C4H6AgN3 (I-42d), H-site vacancy, site 16e at 0.06 0.62 0.63 by r2SCAN+rVV10 with HSE06 band edges => number of unpaired electrons (q = +1) 0.00, number of unpaired electrons (q = 0) 1, number of unpaired electrons (q = -1) 0.00
ScF3 (Pm-3m), Al at the Sc position by r2SCAN with HSE06 band edges => number of unpaired electrons (q = +1) 1, number of unpaired electrons (q = 0) 0.00
MgAl2Se4 (R-3m), antisite Al on the Se sublattice, site 6c at 0 0 0.12 by r2SCAN+rVV10 with HSE06 band edges (remark: further charges may be stable) => number of unpaired electrons (q = +3) 0.00, number of unpaired electrons (q = +2) 1, number of unpaired electrons (q = +1) 0.00, number of unpaired electrons (q = -1) 0.00
AgMgGaSe3 (Cm), vanadium at the Mg position by r2SCAN+rVV10 with HSE06 band edges => number of unpaired electrons (q = +1) 2, number of unpaired electrons (q = 0) 3
3R-InSe, Se-site vacancy, site 3a at 0 0 0.49 by r2SCAN+rVV10 with HSE06 band edges => number of unpaired electrons (q = 0) 0.00, number of unpaired electrons (q = -1) 1
ScIn(BO3)2 (R-3), Be on B's site by r2SCAN with HSE06 band edges (remark: further charges may be stable) => number of unpaired electrons (q = 0) 1, number of unpaired electrons (q = -1) 0.00
KCaF3 (Pnma), La at the Ca position by r2SCAN with HSE06 band edges => number of unpaired electrons (q = +1) 0.00, number of unpaired electrons (q = 0) 1
monoclinic LaNbO4, W at the Nb position by r2SCAN with HSE06 band edges => number of unpaired electrons (q = +1) 0.00, number of unpaired electrons (q = 0) 1
Cs5Nb2S4Cl9 (Immm), O at the Cl position, site 8l at 0 0.25 0.13 by r2SCAN+rVV10 with HSE06 band edges => number of unpaired electrons (q = +1) 0.00, number of unpaired electrons (q = 0) 1, number of unpaired electrons (q = -1) 0.00
GeSeS (P21/c), N on S's site by r2SCAN+rVV10 with HSE06 band edges => number of unpaired electrons (q = +1) 0.00, number of unpaired electrons (q = 0) 1, number of unpaired electrons (q = -1) 0.00
wolframite-type InNbO4, F at the O position, site 4g at 0.24 0.12 0.6 by r2SCAN with HSE06 band edges (remark: further charges may be stable) => number of unpaired electrons (q = +1) 0.00, number of unpaired electrons (q = 0) 1
CuAlSeS (I212121), Se vacancy by r2SCAN with HSE06 band edges => number of unpaired electrons (q = +2) 0.00, number of unpaired electrons (q = 0) 0.00, number of unpaired electrons (q = -1) 1, number of unpaired electrons (q = -2) 0.00
RuPSe (P2_1/c), Se-site vacancy by r2SCAN with HSE06 band edges => number of unpaired electrons (q = +2) 0.00, number of unpaired electrons (q = +1) 1, number of unpaired electrons (q = 0) 0.00
Hg2BeTe3 (Cmc2_1), Te interstitial by r2SCAN+rVV10 with HSE06 band edges => number of unpaired electrons (q = +2) 0.00, number of unpaired electrons (q = +1) 1, number of unpaired electrons (q = 0) 0.00
TlNdS2 (R-3m), F at the S position by r2SCAN+rVV10 with HSE06 band edges => number of unpaired electrons (q = +1) 0.00, number of unpaired electrons (q = 0) 1
Rb2AgNbS4 (Fddd), Rb-site vacancy by r2SCAN+rVV10 with HSE06 band edges (remark: further charges may be stable) => number of unpaired electrons (q = 0) 1, number of unpaired electrons (q = -1) 0.00
Ba4Sb6O19 (I23), Si at the Sb position by r2SCAN with HSE06 band edges (remark: further charges may be stable) => number of unpaired electrons (q = 0) 1, number of unpaired electrons (q = -1) 0.00
Ba2GeO4 (P2_1/c), Ge-site vacancy by r2SCAN with HSE06 band edges (remark: further charges may be stable) => number of unpaired electrons (q = -4) 0.00
ferroelectric orthorhombic ZrO2, W at the Zr position by r2SCAN with HSE06 band edges (remark: further charges may be stable) => number of unpaired electrons (q = +2) 0.00, number of unpaired electrons (q = +1) 1, number of unpaired electrons (q = 0) 2, number of unpaired electrons (q = -1) 3, number of unpaired electrons (q = -3) 1
Mg6CdZnO8 (P4/mmm), O vacancy, site 2f at 0 0.5 0 by r2SCAN with HSE06 band edges (remark: further charges may be stable) => number of unpaired electrons (q = +2) 0.00, number of unpaired electrons (q = +1) 1, number of unpaired electrons (q = 0) 0.00
TmAcWO6 (P312), interstitial H by r2SCAN with HSE06 band edges => number of unpaired electrons (q = +1) 0.00, number of unpaired electrons (q = 0) 1, number of unpaired electrons (q = -1) 0.00
Ba2TiS4 (P2_1/m), Cr at the Ti position by r2SCAN+rVV10 with HSE06 band edges => number of unpaired electrons (q = +2) 0.00, number of unpaired electrons (q = +1) 1, number of unpaired electrons (q = 0) 2, number of unpaired electrons (q = -1) 3, number of unpaired electrons (q = -2) 4
arsenopyrite-type FeSbS, S-site vacancy by r2SCAN with HSE06 band edges => number of unpaired electrons (q = -1) 1
InAlSb2 (R3m), Sb-site vacancy, site 3a at 0 0 0.62 by r2SCAN+rVV10 with HSE06 band edges (remark: further charges may be stable) => number of unpaired electrons (q = +1) 0.00, number of unpaired electrons (q = 0) 1, number of unpaired electrons (q = -1) 0.00, number of unpaired electrons (q = -2) 1, number of unpaired electrons (q = -3) 0.00